| Compound | Symmetry | Theory | Unit cell volume (Z = 2) [Å³] | Volume per atom [Å³] |
|---|---|---|---|---|
| TiNi3 | Pmmn | r2SCAN-L | 93.17 | 11.65 |